Simulation summary

CoMn3MoN5 (P6_3mc), compare: mixture by RPBE against the same mixture relaxed again → ΔE_RPBE vs. competing-phase mixture 80 meV/atom